- Sc3CoGe2 in Pnma: DFT-r2SCAN mean Bader charge on scandium atoms 1.49 e, mean Bader charge on cobalt atoms -0.99 e, mean Bader charge on germanium atoms -1.73 e